DFT results

Within PBEsol, quasi-harmonic to first order, at constant pressure, with the electrons' part, if any, PmDyHg2 (Fm-3m) is found to have a constant-pressure heat capacity at room temperature calculated with PBEsol of 104.4 J/(mol K).
Within PBEsol, quasi-harmonic to first order, at constant pressure, GaNbO4 (P2/c) is found to have a constant-pressure heat capacity at room temperature calculated with PBEsol of 113.4 J/(mol K).
When TiAl3 (I4/mmm) is measured, the heat capacity is 98.38 J/(mol K) (298 K). L12 TiAl3 (Pm-3m) was studied in PBEsol, quasi-harmonic to first order, at constant pressure, where its constant-pressure heat capacity at room temperature calculated with PBEsol equals 91.2 J/(mol K).
Within PBEsol, quasi-harmonic to first order, at constant pressure, with the electrons' part, if any, K2CuP (Cmcm) is found to have a constant-pressure heat capacity at room temperature calculated with PBEsol of 98.4 J/(mol K).
Within PBEsol, quasi-harmonic to first order, at constant pressure, Zr3O (P6_322) is found to have a constant-pressure heat capacity at room temperature calculated with PBEsol of 91.6 J/(mol K).
Within PBEsol, quasi-harmonic to first order, at constant pressure, with the electrons' part, if any, ThHfN3 (Pbam) is found to have a constant-pressure heat capacity at room temperature calculated with PBEsol of 98.0 J/(mol K).